DFT results

With HISS+SOC, we obtain for the (110) surface of double perovskite CaBa<sub>2</sub>TeO<sub>6</sub> (11.8 Å thick layer) a surface electron affinity of 2.43 eV.
With hybrid DFT (HSE06), we obtain for the (11-20) surface of SrCa2N2 (P-3m1) (7.9 Å film) a surface electron affinity of 1.78 eV.
With DFT-PBEsol, we obtain for the (11-20) surface of AlCaAsO (P6<sub>3</sub>mc, #186) (7.8 Å thick layer) a surface electron affinity of 2.54 eV.
With optB88-vdW, we obtain for a sheet of PtSe2Br2 (C2/m) (2 layers) a surface electron affinity of 5.37 eV.